Computed values

Calculations on AuCrTe₂ (#166) with r2SCAN+rVV10 yield a net magnetic moment of 0.00 μB/atom.
With PBEsol, we obtain for Ti₅Ru (#65) a bulk modulus of 141 GPa.